ScAl2Ge in P4/mmm by r2SCAN -> theoretical band gap Eg 0.0 eV
MgZr5Zn4 in P4/mmm by r2SCAN -> volume-specific absorption cross-section σ_abs/V of a small sphere in H₂O (400–700 nm) 13 μm²/μm³, volume-specific absorption cross-section σ_abs/V of a small sphere in H₂O (700–1350 nm) 4.4 μm²/μm³
CoSnO3 in R-3, -3% [0001] uniaxial strain by HSE06 -> theoretical band gap Eg 2.7 eV
C10H14Cl6S2Sb2 in P2_1/c by r2SCAN+rVV10 -> theoretical band gap Eg 3.5 eV